Simulation summary

Formula	Space group	Theory	Remark	Electron effective mass [m₀]
trigonal Ag1 Cl6 Sc1 Zn1	P-31c	r²SCAN	-	4.90
Sc2Se3	Pnma	rVV10	doubtful: the gap is so narrow that the bands may be inverted	0.66